DFT results

1. MgPd4Sn2 (space group R-3m, rhombohedral): PET-OMAD-S (machine-learned potential) unit cell volume (hexagonal axes) 369.9 Å³, number of atoms in the cell 21
2. TiWO4 (space group P2/c): r2SCAN+U cell volume V (Z = 2) 146.6 Å³
3. TiAg3Te4 (space group P-43m, cubic): mBEEF unit cell volume (Z = 1) 267.5 Å³, volume per atom 33.44 Å³
4. LaAgAl3 (space group I4mm, tetragonal): AM05 unit cell volume 206.5 Å³, number of atoms in the cell 10
5. MnPt2 (space group I4/mmm, tetragonal): DFT-r2SCAN cell volume (6 atoms) 88.92 Å³
6. Mo12RhPb3 (space group Fm-3): MACE-MPA-0 (machine-learned potential) cell volume 1071 Å³, number of formula units Z 4
7. Ba2CaCdTi2Se8 (space group Pm, monoclinic): PET-OMat-S+D3(BJ) (machine-learned potential) volume of the unit cell (14 atoms) 388.2 Å³
8. RuAl2Sn4 (space group Pmma, orthorhombic): DFT-r2SCAN cell volume V (Z = 4) 698.6 Å³, volume per atom 24.95 Å³
9. K3Cu3Sb2 (space group I-43m, cubic): r2SCAN+rVV10 conventional cell volume (Z = 4) 905.6 Å³
10. SrAuBi (space group P-6m2, hexagonal): r2SCAN+rVV10 unit cell volume (3 atoms) 90.00 Å³
11. Fe2PtAgNi4 (space group P4/mmm, tetragonal): EAM (force field) unit-cell volume 98.73 Å³, number of atoms in the cell 8
12. Zr6CoRh (space group I4/mmm): DFT-r2SCAN unit-cell volume 321.0 Å³, number of atoms in the cell 16, volume per atom 20.06 Å³
13. Cu4CdHgBr8 (space group Amm2): DFT-r2SCAN unit cell volume 765.1 Å³, number of formula units Z 2, volume per atom 27.32 Å³
14. PdGe (palladium monogermanide) (space group P4/nmm, tetragonal): BLYP conventional cell volume 70.11 Å³, number of formula units Z 2
15. Ni4Pd (space group Immm, orthorhombic): DFT-HSE06 (remark: doubtful: the cell isn't fully relaxed) unit cell volume 125.1 Å³, number of formula units Z 2, volume per atom 12.51 Å³
16. Ba2ZrFeO6 (space group Fm-3m): DFT-r2SCAN cell volume V 537.4 Å³, number of formula units Z 4